Simulation summary

cubic Y2O3 (Ia-3), point defect F_O / hybrid DFT (HSE06) / metastable trap level Et − Ev (+/0): 5.08 eV / metastable trap depth Ec − Et (+/0): 0.58 eV / metastable trap level Et − Ev (0/-): 5.09 eV / metastable trap depth Ec − Et (0/-): 0.57 eV
ZnO, S_O–V_O pair / DFT (r2SCAN) / metastable trap level Et − Ev (2+/+): 0.94 eV / metastable trap level Et − Ev (+/0): 0.43 eV
β-Si3N4, C_N–P_Si pair / hybrid DFT (HSE06) (remark: some electrons of C_N–P_Si(-4) may be the host's own; C_N–P_Si(-4) may not be converged) / metastable trap level Et − Ev (3-/4-): 5.30 eV / metastable trap depth Ec − Et (3-/4-): 0.48 eV
monoclinic ZrO2, N_O–Y_Zr pair / hybrid DFT (HSE06) (remark: N_O–Y_Zr(+6) has rearranged away from the named sites; the host may rearrange around N_O–Y_Zr(+6); N_O–Y_Zr(+6) may not be converged) / metastable trap level Et − Ev (6+/5+): 0.74 eV / metastable trap depth Ec − Et (6+/5+): 4.46 eV
ZnGaInO4 (P2/m), point defect V_Ga, alloy with ordered site occupancy / DFT (r2SCAN) (remark: v_Ga can rearrange into a lower defect) / metastable trap level Et − Ev (-/2-): 0.66 eV / metastable trap level Et − Ev (2-/3-): 0.99 eV
α-Al2O3 (R-3c), F_O–F_O pair / DFT (r2SCAN) / metastable trap level Et − Ev (2+/+): 6.13 eV / metastable trap level Et − Ev (+/0): 5.63 eV / metastable trap level Et − Ev (0/-): 6.91 eV / metastable trap level Et − Ev (-/2-): 7.00 eV
ferroelectric orthorhombic HfO2, point defect In_Hf / DFT (r2SCAN) / metastable trap level Et − Ev (-/2-): 5.18 eV
h-BN (P63/mmc), Al on B's site next to N on B's site / hybrid DFT (HSE06) / metastable trap level Et − Ev (0/-): 5.13 eV / metastable trap depth Ec − Et (0/-): 0.43 eV
anatase TiO2 (I41/amd), Mg_Ti–N_O pair / DFT (r2SCAN) / metastable trap level Et − Ev (4+/3+): 0.46 eV / metastable trap level Et − Ev (3+/2+): 1.67 eV / metastable trap level Et − Ev (2+/+): 1.63 eV / metastable trap level Et − Ev (+/0): 1.49 eV / metastable trap level Et − Ev (0/-): 2.06 eV / metastable trap level Et − Ev (-/2-): 1.39 eV
zinc-blende CdTe (F-43m), P on Te's site next to a vacancy of Cd / hybrid DFT (HSE06) (remark: P_Te–v_Cd(+3) can rearrange into a lower defect; P_Te–v_Cd can rearrange into a lower defect) / metastable trap level Et − Ev (3+/2+): 0.53 eV / metastable trap depth Ec − Et (3+/2+): 0.98 eV
α-quartz SiO2 (P3221), Zr_Si–V_Si pair / DFT (r2SCAN) (remark: Zr_Si–v_Si(-2) can rearrange into a lower defect; Zr_Si–v_Si(-2) may not be converged; Zr_Si–v_Si can rearrange into a lower defect) / metastable trap level Et − Ev (2-/3-): 5.00 eV
4H-SiC (P63mc), Be on Si's site next to F on C's site / DFT (r2SCAN) / metastable trap level Et − Ev (+/0): 1.62 eV / metastable trap level Et − Ev (0/-): 1.52 eV